{"formula": "wurtzite ZnSe", "sg": "P63mc", "xc": "EV93", "ε∞ (isotropic average)": 6.227, "static refractive index n(0) averaged over directions": 2.495, "expt.": "ZnSe (F-43m): refractive index 2.4 (at 2500 nm); ZnSe (cubic, F-43m): electronic permittivity 5.9"}
{"formula": "Cs3Au2Cl2Br3", "sg": "I4/mmm", "xc": "r2SCAN+D4", "ε∞ (isotropic average)": 3.332, "static refractive index n(0) averaged over directions": 1.825}
{"formula": "KNaTa2O6", "sg": "Amm2", "case": "P = 2.5 GPa", "xc": "PBEsol", "ε∞ (isotropic average)": 5.384, "static refractive index n(0) averaged over directions": 2.320}
{"formula": "Na2LaBiSe3S", "sg": "Pm", "xc": "PBEsol", "ε∞ (isotropic average)": 7.516, "static refractive index n(0) averaged over directions": 2.741}
{"formula": "NaIrS2", "sg": "P-3m1", "xc": "PBEsol", "remark": "doubtful", "ε∞ (isotropic average)": 10.07, "static refractive index n(0) averaged over directions": 3.173}
{"formula": "Ga2SeTe2", "sg": "Cc", "xc": "PBEsol", "remark": "doubtful", "ε∞ (isotropic average)": 9.923, "static refractive index n(0) averaged over directions": 3.150}
{"formula": "SiSn", "sg": "P63mc", "xc": "r2SCAN", "remark": "doubtful", "ε∞ (isotropic average)": 14.30, "static refractive index n(0) averaged over directions": 3.782}
{"formula": "Cs2Na3LiF6", "sg": "C2", "xc": "r2SCAN+D4", "ε∞ (isotropic average)": 2.113, "static refractive index n(0) averaged over directions": 1.454}
{"formula": "CaMg2CdO4", "sg": "Cmmm", "xc": "r2SCAN+D3(BJ)-ATM", "ε∞ (isotropic average)": 3.692, "static refractive index n(0) averaged over directions": 1.921}
{"formula": "CsK3Au2Bi2", "sg": "Pm", "xc": "PBEsol", "remark": "doubtful", "ε∞ (isotropic average)": 9.091, "static refractive index n(0) averaged over directions": 3.015}
{"formula": "ZnInAlTe4", "sg": "I-4", "xc": "PBEsol", "remark": "doubtful", "ε∞ (isotropic average)": 9.629, "static refractive index n(0) averaged over directions": 3.103}
{"formula": "ordered Al0.5Sc0.5N", "sg": "C2/m", "case": "under biaxial strain of +3% in the (100) plane", "xc": "PBEsol", "remark": "doubtful", "ε∞ (isotropic average)": 8.342, "static refractive index n(0) averaged over directions": 2.888}
{"formula": "Au4Se4Br3F", "sg": "P1", "xc": "PBEsol", "remark": "doubtful", "ε∞ (isotropic average)": 9.080, "static refractive index n(0) averaged over directions": 3.013}
{"formula": "Ba4Tl3InP4", "sg": "Cm", "xc": "PBEsol", "remark": "doubtful", "ε∞ (isotropic average)": 13.40, "static refractive index n(0) averaged over directions": 3.661}
{"formula": "ZnTe", "sg": "F-43m", "case": "+4.5% shear strain between [110] and [001]", "xc": "LDA", "remark": "doubtful", "ε∞ (isotropic average)": 9.555, "static refractive index n(0) averaged over directions": 3.091, "expt.": "unstrained ZnTe (cubic, point group -43m, F-43m): refractive index 3.01 (single crystal, at 616 nm); unstrained ZnTe (sphalerite, F-43m): electronic permittivity 7.28"}
{"formula": "CsKAgAs", "sg": "Ama2", "xc": "HLE16", "ε∞ (isotropic average)": 5.109, "static refractive index n(0) averaged over directions": 2.260}
{"formula": "Ruddlesden-Popper Ba2ZrO4", "sg": "I4/mmm", "xc": "LDA", "ε∞ (isotropic average)": 4.530, "static refractive index n(0) averaged over directions": 2.128, "Δn (ne − no)": 0.029}
{"formula": "Zn5Tl2S8", "sg": "I-4m2", "xc": "PBEsol", "remark": "doubtful", "ε∞ (isotropic average)": 7.868, "average κL at room temperature [W/m-K]": 5.441, "lattice thermal conductivity perpendicular to the c axis at room temperature [W/m-K]": 5.167, "κL,c(300 K) [W/m-K]": 5.988, "directionally averaged lattice thermal conductivity at room temperature without isotope scattering [W/m-K]": 5.549, "static refractive index n(0) averaged over directions": 2.805}
{"formula": "KNaLiAlH6", "sg": "F-43m", "xc": "r2SCAN", "ε∞ (isotropic average)": 3.305, "static refractive index n(0) averaged over directions": 1.818, "Δn (ne − no)": 0.000}
{"formula": "Cd2HfO4", "sg": "Cmmm", "xc": "PBEsol", "ε∞ (isotropic average)": 5.303, "static refractive index n(0) averaged over directions": 2.303}
{"formula": "AuInTe2", "sg": "P1", "case": "under biaxial strain of -1.6% in the (001) plane", "xc": "PBEsol", "remark": "doubtful", "ε∞ (isotropic average)": 16.98, "static refractive index n(0) averaged over directions": 4.121, "expt.": "AuInTe2 (chalcopyrite, I-42d): refractive index 3.3 (film, at 650 nm)"}
{"formula": "Cs4Sn4Br5Cl7", "sg": "Pm", "xc": "r2SCAN", "ε∞ (isotropic average)": 3.556, "static refractive index n(0) averaged over directions": 1.886}
{"formula": "Ag2AlBTe3Se", "sg": "P1", "xc": "PBEsol", "remark": "doubtful", "ε∞ (isotropic average)": 10.06, "static refractive index n(0) averaged over directions": 3.172}
{"formula": "bixbyite In2O3", "sg": "Ia-3", "case": "+3% biaxial strain in the (111) plane", "xc": "r2SCAN+D3(BJ)", "ε∞ (isotropic average)": 4.444, "static refractive index n(0) averaged over directions": 2.108, "expt.": "unstrained In2O3 (Ia-3): electronic permittivity 4.5; unstrained In2O3 (cubic, Tl2O3 type, Ia-3): refractive index 2.08 (at 589.3 nm)"}
{"formula": "Cs2OsO2F4", "sg": "C2/m", "case": "-2.4% uniaxial strain along [001]", "xc": "PBEsol", "remark": "doubtful", "ε∞ (isotropic average)": 2.805, "static refractive index n(0) averaged over directions": 1.675}
{"formula": "MgCdZn2S4", "sg": "P-42m", "xc": "r2SCAN+D3(BJ)", "ε∞ (isotropic average)": 4.989, "static refractive index n(0) averaged over directions": 2.234, "Δn (ne − no)": 0.000}
{"formula": "Bi2SiN2O2", "sg": "P-3m1", "xc": "PBEsol", "remark": "doubtful", "ε∞ (isotropic average)": 8.563, "static refractive index n(0) averaged over directions": 2.926}
{"formula": "Na2AuBr", "sg": "Fm-3m", "xc": "PBEsol", "remark": "doubtful", "ε∞ (isotropic average)": 5.912, "static refractive index n(0) averaged over directions": 2.431}
{"formula": "CsIBr2", "sg": "P63/mmc", "xc": "LDA", "ε∞ (isotropic average)": 2.910, "static refractive index n(0) averaged over directions": 1.706, "Δn (ne − no)": 0.527}
{"formula": "spinel CdIn2O4", "sg": "Fd-3m", "xc": "r2SCAN+D3(BJ)-ATM", "ε∞ (isotropic average)": 4.376, "static refractive index n(0) averaged over directions": 2.092, "Δn (ne − no)": 0.000}
{"formula": "Y2In2Se3S3", "sg": "P1", "xc": "PBEsol", "ε∞ (isotropic average)": 8.839, "static refractive index n(0) averaged over directions": 2.973}
{"formula": "ZnScInSSe3", "sg": "P1", "xc": "PBEsol", "ε∞ (isotropic average)": 7.014, "static refractive index n(0) averaged over directions": 2.648}